Computed values

| formula | symmetry | functional | in-plane hole effective mass [m₀] | density-of-states mass md* for holes [m₀] | Nv at 300 K [cm⁻³] | valence-band separation Ev1 − Ev2 within the VBM spin channel [eV] | absolute energy difference between the majority- and minority-spin VBMs [eV] |
|---|---|---|---|---|---|---|---|
| MgMn5Br12 | C2/m, monoclinic | r²SCAN+U+rVV10 | 1.6 | 3.1 | 1.4e+20 | 0.00 | 0.14 |